1. P [P4<sub>2</sub>/mnm]: rev-vdW-DF2 conventional cell volume (4 atoms) 71.56 Å³